We ran r2SCAN+U on CaLaCoNbO6 (space group Pc, #7) and found that its ratio of bulk to shear moduli (K/G) is 2.35, its speed of sound (longitudinal) is 6.60 km s⁻¹, its transverse acoustic velocity is 3.44 km s⁻¹, its average speed of sound is 3.85 km s⁻¹, its Debye temperature θD is 495 K and its minimum lattice thermal conductivity κ_min is 1.4 W/mK.